DFT results

## YPd in Pm-3m
r2SCAN meta-GGA results
plasma frequency: 6.54 eV
rms Fermi velocity: 7.83 ×10⁵ m/s
resistivity times mean free path: 9.06 ×10⁻¹⁶ Ω m²

## Sc₂AuSi in #38
r2SCAN meta-GGA results
plasma frequency: 2.93 eV
rms Fermi velocity: 4.55 ×10⁵ m/s
resistivity times mean free path: 27.2 ×10⁻¹⁶ Ω m²
lowest plasma frequency: 2.01 eV
highest plasma frequency: 4.17 eV
resistivity times mean free path along best axis: 14.7 ×10⁻¹⁶ Ω m²

## YPd₈Au₂ in #12
r2SCAN meta-GGA results
plasma frequency: 3.80 eV
rms Fermi velocity: 3.77 ×10⁵ m/s
resistivity times mean free path: 15.9 ×10⁻¹⁶ Ω m²
lowest plasma frequency: 3.38 eV
highest plasma frequency: 4.18 eV
resistivity times mean free path along best axis: 14.4 ×10⁻¹⁶ Ω m²

## La₄InGe₂ in #122
r2SCAN meta-GGA results
plasma frequency: 1.60 eV
rms Fermi velocity: 1.76 ×10⁵ m/s
resistivity times mean free path: 37.8 ×10⁻¹⁶ Ω m²
lowest plasma frequency: 1.50 eV
highest plasma frequency: 1.65 eV
resistivity times mean free path along best axis: 35.7 ×10⁻¹⁶ Ω m²

## Y₅Ga₃ in #12
r2SCAN meta-GGA results
plasma frequency: 1.44 eV
rms Fermi velocity: 1.72 ×10⁵ m/s
resistivity times mean free path: 45.3 ×10⁻¹⁶ Ω m²
lowest plasma frequency: 1.01 eV
highest plasma frequency: 1.96 eV
resistivity times mean free path along best axis: 26.3 ×10⁻¹⁶ Ω m²

## Ti5NiSb2 in I4/mcm
r2SCAN meta-GGA results
plasma frequency: 2.07 eV
rms Fermi velocity: 1.73 ×10⁵ m/s
resistivity times mean free path: 22.5 ×10⁻¹⁶ Ω m²
lowest plasma frequency: 1.64 eV
highest plasma frequency: 2.74 eV
resistivity times mean free path along best axis: 14.1 ×10⁻¹⁶ Ω m²

## CaIrBi₂ in #129
r2SCAN+rVV10 results
plasma frequency: 5.33 eV
rms Fermi velocity: 7.71 ×10⁵ m/s
resistivity times mean free path: 15.7 ×10⁻¹⁶ Ω m²
lowest plasma frequency: 2.24 eV
highest plasma frequency: 6.33 eV
resistivity times mean free path along best axis: 11.6 ×10⁻¹⁶ Ω m²

## Tm₃Ir₃Ga₈ in #71
r2SCAN meta-GGA results
plasma frequency: 2.98 eV
rms Fermi velocity: 3.70 ×10⁵ m/s
resistivity times mean free path: 22.7 ×10⁻¹⁶ Ω m²
lowest plasma frequency: 2.24 eV
highest plasma frequency: 3.38 eV
resistivity times mean free path along best axis: 17.6 ×10⁻¹⁶ Ω m²

## Mg₅AgAl in #15
r2SCAN meta-GGA results
plasma frequency: 4.94 eV
rms Fermi velocity: 7.32 ×10⁵ m/s
resistivity times mean free path: 16.2 ×10⁻¹⁶ Ω m²
lowest plasma frequency: 4.71 eV
highest plasma frequency: 5.07 eV
resistivity times mean free path along best axis: 15.4 ×10⁻¹⁶ Ω m²

## La₆Si₂AsI₃ in #12
r2SCAN+rVV10 results
plasma frequency: 3.00 eV
rms Fermi velocity: 4.85 ×10⁵ m/s
resistivity times mean free path: 28.0 ×10⁻¹⁶ Ω m²
lowest plasma frequency: 1.75 eV
highest plasma frequency: 3.48 eV
resistivity times mean free path along best axis: 21.1 ×10⁻¹⁶ Ω m²

## MgAg₂Zn in #225
r2SCAN meta-GGA results
plasma frequency: 8.92 eV
rms Fermi velocity: 14.1 ×10⁵ m/s
resistivity times mean free path: 8.82 ×10⁻¹⁶ Ω m²

## Lu₂Ni₁₂P₇ in #174
r2SCAN meta-GGA results
plasma frequency: 1.90 eV
rms Fermi velocity: 1.87 ×10⁵ m/s
resistivity times mean free path: 28.7 ×10⁻¹⁶ Ω m²
lowest plasma frequency: 1.16 eV
highest plasma frequency: 2.85 eV
resistivity times mean free path along best axis: 13.9 ×10⁻¹⁶ Ω m²

## Ag₄Au₅ in #139
r2SCAN meta-GGA results
plasma frequency: 8.25 eV
rms Fermi velocity: 13.1 ×10⁵ m/s
resistivity times mean free path: 9.67 ×10⁻¹⁶ Ω m²
lowest plasma frequency: 7.96 eV
highest plasma frequency: 8.80 eV
resistivity times mean free path along best axis: 8.30 ×10⁻¹⁶ Ω m²

## Y10OsAl3 in P63/mmc
r2SCAN meta-GGA results
plasma frequency: 1.54 eV
rms Fermi velocity: 1.76 ×10⁵ m/s
resistivity times mean free path: 41.6 ×10⁻¹⁶ Ω m²
lowest plasma frequency: 1.41 eV
highest plasma frequency: 1.60 eV
resistivity times mean free path along best axis: 38.4 ×10⁻¹⁶ Ω m²

## DyFeSi in P4/nmm
r2SCAN meta-GGA results
plasma frequency: 1.99 eV
rms Fermi velocity: 1.81 ×10⁵ m/s
resistivity times mean free path: 26.3 ×10⁻¹⁶ Ω m²
lowest plasma frequency: 1.92 eV
highest plasma frequency: 2.14 eV
resistivity times mean free path along best axis: 23.5 ×10⁻¹⁶ Ω m²

## Al₂C in #164
r2SCAN meta-GGA results
plasma frequency: 4.41 eV
rms Fermi velocity: 8.24 ×10⁵ m/s
resistivity times mean free path: 22.3 ×10⁻¹⁶ Ω m²
lowest plasma frequency: 4.27 eV
highest plasma frequency: 4.66 eV
resistivity times mean free path along best axis: 17.0 ×10⁻¹⁶ Ω m²

## Y₆Rh₅In in #71
r2SCAN meta-GGA results
plasma frequency: 4.51 eV
rms Fermi velocity: 5.46 ×10⁵ m/s
resistivity times mean free path: 13.9 ×10⁻¹⁶ Ω m²
lowest plasma frequency: 4.43 eV
highest plasma frequency: 4.65 eV
resistivity times mean free path along best axis: 13.6 ×10⁻¹⁶ Ω m²

## VNi₂Al₅ in #139
r2SCAN meta-GGA results
plasma frequency: 3.81 eV
rms Fermi velocity: 4.53 ×10⁵ m/s
resistivity times mean free path: 16.4 ×10⁻¹⁶ Ω m²
lowest plasma frequency: 2.82 eV
highest plasma frequency: 4.21 eV
resistivity times mean free path along best axis: 13.7 ×10⁻¹⁶ Ω m²

## RuPt4 in I4/m
r2SCAN meta-GGA results
plasma frequency: 5.32 eV
rms Fermi velocity: 3.63 ×10⁵ m/s
resistivity times mean free path: 7.18 ×10⁻¹⁶ Ω m²
lowest plasma frequency: 5.23 eV
highest plasma frequency: 5.48 eV
resistivity times mean free path along best axis: 6.68 ×10⁻¹⁶ Ω m²

## AuBe₅ in #216
r2SCAN meta-GGA results
plasma frequency: 5.80 eV
rms Fermi velocity: 8.92 ×10⁵ m/s
resistivity times mean free path: 13.3 ×10⁻¹⁶ Ω m²

## Ba2Pd4GaAs3 in P-4m2
r2SCAN meta-GGA results
plasma frequency: 3.88 eV
rms Fermi velocity: 4.42 ×10⁵ m/s
resistivity times mean free path: 15.6 ×10⁻¹⁶ Ω m²
lowest plasma frequency: 2.27 eV
highest plasma frequency: 4.47 eV
resistivity times mean free path along best axis: 11.8 ×10⁻¹⁶ Ω m²

## AuS in #15
r2SCAN meta-GGA results
plasma frequency: 4.57 eV
rms Fermi velocity: 7.75 ×10⁵ m/s
resistivity times mean free path: 19.2 ×10⁻¹⁶ Ω m²
lowest plasma frequency: 1.83 eV
highest plasma frequency: 7.39 eV
resistivity times mean free path along best axis: 7.62 ×10⁻¹⁶ Ω m²

## Ba₂IrSbN in #123
r2SCAN+rVV10 results
plasma frequency: 4.04 eV
rms Fermi velocity: 7.30 ×10⁵ m/s
resistivity times mean free path: 23.3 ×10⁻¹⁶ Ω m²
lowest plasma frequency: 1.27 eV
highest plasma frequency: 6.77 eV
resistivity times mean free path along best axis: 8.59 ×10⁻¹⁶ Ω m²

## ScHf₂Sn in #63
r2SCAN meta-GGA results
plasma frequency: 1.98 eV
rms Fermi velocity: 2.54 ×10⁵ m/s
resistivity times mean free path: 37.9 ×10⁻¹⁶ Ω m²
lowest plasma frequency: 0.97 eV
highest plasma frequency: 2.65 eV
resistivity times mean free path along best axis: 22.6 ×10⁻¹⁶ Ω m²

## ScMg₈Pt₆ in #148
r2SCAN meta-GGA results
plasma frequency: 4.05 eV
rms Fermi velocity: 5.86 ×10⁵ m/s
resistivity times mean free path: 18.6 ×10⁻¹⁶ Ω m²
lowest plasma frequency: 4.01 eV
highest plasma frequency: 4.06 eV
resistivity times mean free path along best axis: 18.6 ×10⁻¹⁶ Ω m²

## Pd₅CuAg₂ in #139
r2SCAN meta-GGA results
plasma frequency: 5.59 eV
rms Fermi velocity: 5.05 ×10⁵ m/s
resistivity times mean free path: 9.32 ×10⁻¹⁶ Ω m²
lowest plasma frequency: 5.39 eV
highest plasma frequency: 5.97 eV
resistivity times mean free path along best axis: 8.15 ×10⁻¹⁶ Ω m²

## CaRh₃P₂ in #12
r2SCAN meta-GGA results
plasma frequency: 2.52 eV
rms Fermi velocity: 3.34 ×10⁵ m/s
resistivity times mean free path: 27.2 ×10⁻¹⁶ Ω m²
lowest plasma frequency: 1.22 eV
highest plasma frequency: 3.32 eV
resistivity times mean free path along best axis: 15.1 ×10⁻¹⁶ Ω m²

## CoIr in I41/amd
r2SCAN meta-GGA results
plasma frequency: 5.59 eV
rms Fermi velocity: 4.04 ×10⁵ m/s
resistivity times mean free path: 6.90 ×10⁻¹⁶ Ω m²
lowest plasma frequency: 5.23 eV
highest plasma frequency: 5.76 eV
resistivity times mean free path along best axis: 6.63 ×10⁻¹⁶ Ω m²

## Tm₄RhIn in #216
r2SCAN meta-GGA results
plasma frequency: 1.01 eV
rms Fermi velocity: 1.82 ×10⁵ m/s
resistivity times mean free path: 96.0 ×10⁻¹⁶ Ω m²

## Y3NiPd2 in P4/mmm
r2SCAN meta-GGA results
plasma frequency: 5.72 eV
rms Fermi velocity: 6.55 ×10⁵ m/s
resistivity times mean free path: 10.2 ×10⁻¹⁶ Ω m²
lowest plasma frequency: 5.58 eV
highest plasma frequency: 5.97 eV
resistivity times mean free path along best axis: 10.2 ×10⁻¹⁶ Ω m²

## ScZrCuGa in #216
r2SCAN meta-GGA results
plasma frequency: 2.66 eV
rms Fermi velocity: 3.34 ×10⁵ m/s
resistivity times mean free path: 25.5 ×10⁻¹⁶ Ω m²
spin polarisation of current: -80 %

## Pt₃Bi₂Sb₂ in #14
r2SCAN meta-GGA results
plasma frequency: 3.38 eV
rms Fermi velocity: 4.98 ×10⁵ m/s
resistivity times mean free path: 23.1 ×10⁻¹⁶ Ω m²
lowest plasma frequency: 3.11 eV
highest plasma frequency: 3.57 eV
resistivity times mean free path along best axis: 21.3 ×10⁻¹⁶ Ω m²